{"formula": "ordered AuSe0.5S0.5", "sg": "Cm", "xc": "HSE06 with spin–orbit coupling", "S_undoped(300 K) [μV K⁻¹]": -338, "S_undoped(600 K) [μV K⁻¹]": -196, "S_undoped(900 K) [μV K⁻¹]": -146}
{"formula": "Bi2S3 (bismuth trisulfide)", "sg": "C2/m", "xc": "r2SCAN with spin–orbit coupling", "remark": "The undoped crystal's own electrons and holes change the coefficient by 10 μV/K or more up to 10¹⁹ per cm³ at 600 K and up to 10²⁰ at 900 K, and the second set's often at heavier doping and lower temperature too. Those values, of which some even have their sign reversed, hang on the gap, and on giving electrons and holes the same relaxation time. r2SCAN usually makes a gap too narrow. HSE06 gives these bands a gap of 0.62 eV", "Seebeck coefficient along the most conductive principal axis at 300 K without doping [μV K⁻¹]": -666, "Seebeck coefficient along the most conductive principal axis at 600 K without doping [μV K⁻¹]": -418, "Seebeck coefficient along the most conductive principal axis at 900 K without doping [μV K⁻¹]": -321, "S (undoped, second-best conducting axis, 300 K) [μV K⁻¹]": 312, "S (undoped, second-best conducting axis, 600 K) [μV K⁻¹]": -150, "S (undoped, second-best conducting axis, 900 K) [μV K⁻¹]": -98}
{"formula": "BaAlGeF", "sg": "P4/nmm", "xc": "HSE06 with spin–orbit coupling", "S_undoped(300 K) [μV K⁻¹]": 16, "S_undoped(600 K) [μV K⁻¹]": 34, "S_undoped(900 K) [μV K⁻¹]": 39}
{"formula": "BaAgScSe2S", "sg": "Cmcm", "xc": "r2SCAN with spin–orbit coupling", "intrinsic a-axis thermopower at 900 K [μV K⁻¹]": -131, "Seebeck tensor component Sbb at 600 K without doping [μV K⁻¹]": 162, "Seebeck tensor component Sbb at 900 K without doping [μV K⁻¹]": 198, "Seebeck coefficient Sc of the undoped material at 600 K [μV K⁻¹]": 423, "Seebeck coefficient Sc of the undoped material at 900 K [μV K⁻¹]": 408}
{"formula": "BaSrGe", "sg": "Pnma", "xc": "HSE06 with spin–orbit coupling", "Seebeck coefficient Sc of the undoped material at 300 K [μV K⁻¹]": -369, "Seebeck coefficient Sc of the undoped material at 600 K [μV K⁻¹]": -229, "Seebeck coefficient Sc of the undoped material at 900 K [μV K⁻¹]": -196}
{"formula": "Nb2Se9", "sg": "P-1", "xc": "r2SCAN with spin–orbit coupling", "remark": "The undoped crystal's own electrons and holes change the coefficient by 10 μV/K or more up to 10¹⁸ per cm³ at 600 K and up to 10¹⁹ at 900 K, and the second set's often at heavier doping and lower temperature too. Those values, of which some even have their sign reversed, hang on the gap, and on giving electrons and holes the same relaxation time. r2SCAN usually makes a gap too narrow. HSE06 gives these bands a gap of 1.48 eV", "Seebeck coefficient along the most conductive principal axis at 600 K without doping [μV K⁻¹]": -782, "Seebeck coefficient along the most conductive principal axis at 900 K without doping [μV K⁻¹]": -559, "S (undoped, second-best conducting axis, 600 K) [μV K⁻¹]": 1, "S (undoped, second-best conducting axis, 900 K) [μV K⁻¹]": 10, "undoped Seebeck coefficient along the third-best conducting direction at 600 K [μV K⁻¹]": -73, "undoped Seebeck coefficient along the third-best conducting direction at 900 K [μV K⁻¹]": -58}
{"formula": "Ti2ReB2", "sg": "P4/mbm", "xc": "HSE06 with spin–orbit coupling", "intrinsic a-axis thermopower at 300 K [μV K⁻¹]": 10, "intrinsic a-axis thermopower at 600 K [μV K⁻¹]": 16, "intrinsic a-axis thermopower at 900 K [μV K⁻¹]": 20, "Seebeck coefficient Sc of the undoped material at 300 K [μV K⁻¹]": 5, "Seebeck coefficient Sc of the undoped material at 600 K [μV K⁻¹]": 9, "Seebeck coefficient Sc of the undoped material at 900 K [μV K⁻¹]": 12}
{"formula": "MgCdSn2As4", "sg": "I-4", "xc": "r2SCAN with spin–orbit coupling", "remark": "The undoped crystal's own electrons and holes change the coefficient by 10 μV/K or more up to 10¹⁸ per cm³ at 600 K and up to 10¹⁹ at 900 K, and the second set's often at heavier doping and lower temperature too. Those values, of which some even have their sign reversed, hang on the gap, and on giving electrons and holes the same relaxation time. r2SCAN usually makes a gap too narrow. HSE06 gives these bands a gap of 0.80 eV", "S_undoped(300 K) [μV K⁻¹]": -658, "S_undoped(600 K) [μV K⁻¹]": -319, "S_undoped(900 K) [μV K⁻¹]": -202}
{"formula": "RhSnTe", "sg": "P21/c", "xc": "HSE06 with spin–orbit coupling", "Seebeck coefficient along the most conductive principal axis at 300 K without doping [μV K⁻¹]": 482, "Seebeck coefficient along the most conductive principal axis at 600 K without doping [μV K⁻¹]": 141, "Seebeck coefficient along the most conductive principal axis at 900 K without doping [μV K⁻¹]": 6, "S (undoped, second-best conducting axis, 300 K) [μV K⁻¹]": -11, "S (undoped, second-best conducting axis, 600 K) [μV K⁻¹]": 35, "S (undoped, second-best conducting axis, 900 K) [μV K⁻¹]": 122}
{"formula": "InSe3", "sg": "P1", "xc": "r2SCAN with spin–orbit coupling", "remark": "The undoped crystal's own electrons and holes change the coefficient by 10 μV/K or more up to 10¹⁹ per cm³ at 900 K, and the second set's often at heavier doping and lower temperature too. Those values, of which some even have their sign reversed, hang on the gap, and on giving electrons and holes the same relaxation time. r2SCAN usually makes a gap too narrow. HSE06 gives these bands a gap of 1.40 eV", "Seebeck coefficient along the most conductive principal axis at 600 K without doping [μV K⁻¹]": -468, "Seebeck coefficient along the most conductive principal axis at 900 K without doping [μV K⁻¹]": -332, "S (undoped, second-best conducting axis, 600 K) [μV K⁻¹]": -555, "S (undoped, second-best conducting axis, 900 K) [μV K⁻¹]": -428, "undoped Seebeck coefficient along the third-best conducting direction at 600 K [μV K⁻¹]": -354, "undoped Seebeck coefficient along the third-best conducting direction at 900 K [μV K⁻¹]": -149}
{"formula": "BiSb3Te6", "sg": "R-3m", "xc": "HSE06 with spin–orbit coupling", "S_undoped(300 K) [μV K⁻¹]": 39, "S_undoped(600 K) [μV K⁻¹]": 48, "S_undoped(900 K) [μV K⁻¹]": 38}
{"formula": "stannite-type Cu2HgSiTe4", "xc": "HSE06 with spin–orbit coupling", "intrinsic a-axis thermopower at 600 K [μV K⁻¹]": -302, "intrinsic a-axis thermopower at 900 K [μV K⁻¹]": -226, "Seebeck coefficient Sc of the undoped material at 600 K [μV K⁻¹]": -103, "Seebeck coefficient Sc of the undoped material at 900 K [μV K⁻¹]": -60}